ThMnTe3 [Cmcm]
functional: r2SCAN+rVV10
electron density of states mass: 1.4 m_e
effective density of conduction states at 300 K: 4.1e+19 per cm³
distance to the next conduction band of its spin: 0.38 eV
hole mass: 0.34 m_e
hole density of states mass: 0.37 m_e
effective density of valence states at 300 K: 5.7e+18 per cm³

stibnite Sb2S3 [Pnma], Al_Sb, 4c lattice site at (0.35, 0.25, 0.97) in reduced coordinates
functional: r2SCAN+rVV10 with HSE06 band edges
remark: further charges may be stable
emission width at 300 K (hole capture at charge -2): 0.45 eV

YbPd3 [Pm-3m]
functional: r²SCAN
reflectance (450 nm): 50 %
reflectance (550 nm): 39 %
reflectance (633 nm): 38 %
reflectance (650 nm): 38 %

(001) Sc5Sb4Se surface [Immm], d_slab = 10.1 Å
functional: SOGGA
remark: doubtful: it includes the strain energy of another functional's geometry
surface energy: 1.25 J/m²